At the DFT (r2SCAN) level, monoclinic Zr6C3O2 [C2/m] shows a ħω_p (r²SCAN) of 3.46 eV, a r2SCAN square-wire resistivity ρ (w = 8 nm, T = 300 K) of 39.5 micro-ohm cm, an electrical resistivity due to phonon scattering at 77 K, calculated with Ziman's formula and the r2SCAN functional of 2.44 micro-ohm cm, an electron transport lifetime τtr at 300 K (Drude model, r2SCAN) of 13.5 fs, a phonon-limited (1/ρ)(dρ/dT) at T = 300 K of 0.439 % per K and a ρ_max/ρ_min over crystal directions in r2SCAN of 1.90.